Simulation summary

Formula & Space group & Theory & Result \\
\hline
MnGeF₆ & R3̄ & r2SCAN+U & manganese 3d occupation number per atom 5.1; VBM-referenced center of mass of the occupied Mn 3d partial DOS -1.40 eV; germanium 4s occupation number per atom 0.5; VBM-referenced center of mass of the occupied Ge 4s partial DOS -9.17 eV; germanium 4p occupation number per atom 0.7; VBM-referenced center of mass of the occupied Ge 4p partial DOS -6.35 eV \\
Nb₁₀Ga₆C (niobium gallium carbide) & P3̄1m & DFT-r2SCAN & niobium 4d occupation number per atom 4.2; barycentre of the filled part of the Nb 4d band referenced to the Fermi energy -2.09 eV; gallium 4s occupation number per atom 1.0; barycentre of the filled part of the Ga 4s band referenced to the Fermi energy -6.82 eV; gallium 4p occupation number per atom 2.3; barycentre of the filled part of the Ga 4p band referenced to the Fermi energy -2.48 eV \\
Li₃MnO₄ (lithium manganese oxide) & Pmn2₁ & r2SCAN+U & manganese 3d occupation number per atom 4.8; VBM-referenced center of mass of the occupied Mn 3d partial DOS -4.37 eV; oxygen 2p occupation number per atom 5.0; VBM-referenced center of mass of the occupied O 2p partial DOS -2.92 eV \\
C₂₈H₂₂Cl₂N₄O₈Re₂ & P1̄ & r2SCAN+rVV10 & nitrogen 2p occupation number per atom 3.4; VBM-referenced center of mass of the occupied N 2p partial DOS -5.07 eV; hydrogen 1s occupation number per atom 0.7; VBM-referenced center of mass of the occupied H 1s partial DOS -5.83 eV; rhenium 5d occupation number per atom 5.7; VBM-referenced center of mass of the occupied Re 5d partial DOS -2.27 eV \\
TaV2Mo3 & P4/mmm & DFT-r2SCAN & tantalum 5d occupation number per atom 3.9; barycentre of the filled part of the Ta 5d band referenced to the Fermi energy -2.23 eV; vanadium 3d occupation number per atom 3.8; barycentre of the filled part of the V 3d band referenced to the Fermi energy -1.52 eV; molybdenum 4d occupation number per atom 5.4; barycentre of the filled part of the Mo 4d band referenced to the Fermi energy -2.07 eV \\
GaTeSe₂ & P1 & r2SCAN+rVV10 & gallium 4s occupation number per atom 1.1; VBM-referenced center of mass of the occupied Ga 4s partial DOS -7.45 eV; gallium 4p occupation number per atom 1.8; tellurium 5s occupation number per atom 1.9; VBM-referenced center of mass of the occupied Te 5s partial DOS -11.20 eV; tellurium 5p occupation number per atom 3.8 \\
intermetallic Fe₅Rh & Cmmm & DFT-r2SCAN & iron 3d occupation number per atom 6.7; barycentre of the filled part of the Fe 3d band referenced to the Fermi energy -2.50 eV; rhodium 4d occupation number per atom 8.4; barycentre of the filled part of the Rh 4d band referenced to the Fermi energy -3.11 eV \\
Cs2CdV2O6Cl2 & Cm & DFT-r2SCAN & cesium 5p occupation number per atom 6.0; VBM-referenced center of mass of the occupied Cs 5p partial DOS -5.82 eV; cadmium 4d occupation number per atom 9.9; VBM-referenced center of mass of the occupied Cd 4d partial DOS -6.32 eV; vanadium 3d occupation number per atom 3.0; VBM-referenced center of mass of the occupied V 3d partial DOS -3.16 eV \\
MnRh₂As (manganese rhodium arsenide) & Immm & DFT-r2SCAN & arsenic 4p occupation number per atom 3.5; barycentre of the filled part of the As 4p band referenced to the Fermi energy -5.46 eV \\
C₆H₁₄N₂O₁₀ & P1̄ & r2SCAN+rVV10 & nitrogen 2p occupation number per atom 1.9; VBM-referenced center of mass of the occupied N 2p partial DOS -7.69 eV \\
Ba2ZnH6 & Fm-3m & DFT-r2SCAN & barium 5p occupation number per atom 6.0; VBM-referenced center of mass of the occupied Ba 5p partial DOS -12.88 eV; zinc 3d occupation number per atom 10; VBM-referenced center of mass of the occupied Zn 3d partial DOS -6.44 eV; hydrogen 1s occupation number per atom 1.6; VBM-referenced center of mass of the occupied H 1s partial DOS -2.77 eV \\
intermetallic Sc₁₂Fe₆In & Im3̄ & DFT-r2SCAN & scandium 3d occupation number per atom 1.9; barycentre of the filled part of the Sc 3d band referenced to the Fermi energy -1.39 eV; iron 3d occupation number per atom 6.9; barycentre of the filled part of the Fe 3d band referenced to the Fermi energy -2.29 eV; indium 5s occupation number per atom 1.3; barycentre of the filled part of the In 5s band referenced to the Fermi energy -5.84 eV \\
Sr₂BiIrO₆ (strontium bismuth iridium oxide) & R3̄ & DFT-r2SCAN & oxygen 2p occupation number per atom 5.1; VBM-referenced center of mass of the occupied O 2p partial DOS -3.60 eV \\
CaNiRuP₂ (calcium nickel ruthenium phosphide) & I4̄m2 & DFT-r2SCAN & nickel 3d occupation number per atom 8.9; barycentre of the filled part of the Ni 3d band referenced to the Fermi energy -2.70 eV; ruthenium 4d occupation number per atom 7.6; barycentre of the filled part of the Ru 4d band referenced to the Fermi energy -3.25 eV; phosphorus 3p occupation number per atom 3.8; barycentre of the filled part of the P 3p band referenced to the Fermi energy -5.08 eV \\
RaVSi2O7 & I4/mmm & r2SCAN+U & vanadium 3d occupation number per atom 3.1; VBM-referenced center of mass of the occupied V 3d partial DOS -3.63 eV; silicon 3p occupation number per atom 0.9; VBM-referenced center of mass of the occupied Si 3p partial DOS -6.43 eV; oxygen 2p occupation number per atom 5.1; VBM-referenced center of mass of the occupied O 2p partial DOS -4.38 eV \\
intermetallic AgGa₃Al₂ & C2/m & DFT-r2SCAN & silver 4d occupation number per atom 9.7; barycentre of the filled part of the Ag 4d band referenced to the Fermi energy -5.61 eV; gallium 4s occupation number per atom 1.2; barycentre of the filled part of the Ga 4s band referenced to the Fermi energy -5.66 eV; gallium 4p occupation number per atom 2.0; barycentre of the filled part of the Ga 4p band referenced to the Fermi energy -4.24 eV \\
CsGeSbTe₃ & P2₁/m & r2SCAN+rVV10 & cesium 5p occupation number per atom 6.0; VBM-referenced center of mass of the occupied Cs 5p partial DOS -9.17 eV; germanium 4s occupation number per atom 1.7; VBM-referenced center of mass of the occupied Ge 4s partial DOS -7.58 eV; germanium 4p occupation number per atom 2.3; antimony 5s occupation number per atom 2.0 \\
C7H9Cl3GaN & P-1 & r2SCAN+rVV10 & nitrogen 2p occupation number per atom 3.3; VBM-referenced center of mass of the occupied N 2p partial DOS -4.49 eV; hydrogen 1s occupation number per atom 0.7; VBM-referenced center of mass of the occupied H 1s partial DOS -4.73 eV; gallium 4s occupation number per atom 0.8; VBM-referenced center of mass of the occupied Ga 4s partial DOS -7.79 eV \\
ThCoSi3 & I4mm & DFT-r2SCAN & silicon 3p occupation number per atom 2.6; barycentre of the filled part of the Si 3p band referenced to the Fermi energy -4.08 eV \\
La2RhAu3Ga4 & P-4m2 & DFT-r2SCAN & gold 5d occupation number per atom 9.5; barycentre of the filled part of the Au 5d band referenced to the Fermi energy -5.36 eV; gallium 4s occupation number per atom 1.2; barycentre of the filled part of the Ga 4s band referenced to the Fermi energy -6.66 eV; gallium 4p occupation number per atom 2.2; barycentre of the filled part of the Ga 4p band referenced to the Fermi energy -3.06 eV \\
U₂ReSi₃ (uranium rhenium silicide) & P6₃/mmc & DFT-r2SCAN & uranium 6d occupation number per atom 2.9; barycentre of the filled part of the U 6d band referenced to the Fermi energy -3.61 eV; uranium 5f occupation number per atom 3.1; barycentre of the filled part of the U 5f band referenced to the Fermi energy -0.89 eV; rhenium 5d occupation number per atom 6.1; barycentre of the filled part of the Re 5d band referenced to the Fermi energy -2.69 eV \\
Cs2CrBr6 & Fm-3m & r2SCAN+U+rVV10 & cesium 5p occupation number per atom 6.0; barycentre of the filled part of the Cs 5p band referenced to the Fermi energy -6.30 eV; chromium 3d occupation number per atom 4.5; barycentre of the filled part of the Cr 3d band referenced to the Fermi energy -1.77 eV; bromine 4p occupation number per atom 5.4; barycentre of the filled part of the Br 4p band referenced to the Fermi energy -1.27 eV \\
ScAuSi & Pnma & DFT-r2SCAN & scandium 3d occupation number per atom 1.9; barycentre of the filled part of the Sc 3d band referenced to the Fermi energy -2.38 eV; gold 5d occupation number per atom 9.5; barycentre of the filled part of the Au 5d band referenced to the Fermi energy -5.91 eV; silicon 3p occupation number per atom 3.4; barycentre of the filled part of the Si 3p band referenced to the Fermi energy -3.57 eV \\
Ce₂LiO₂S₂ & C2/m & DFT-r2SCAN & cerium 5d occupation number per atom 1.4; barycentre of the filled part of the Ce 5d band referenced to the Fermi energy -3.96 eV; cerium 4f occupation number per atom 1.0; barycentre of the filled part of the Ce 4f band referenced to the Fermi energy -1.39 eV; oxygen 2p occupation number per atom 4.7; barycentre of the filled part of the O 2p band referenced to the Fermi energy -4.19 eV \\